DFT results

crystal	symmetry	method	cell volume V [Å³]	number of formula units Z
cubic ZrPd₅	F4̄3m	PBE	399.0	4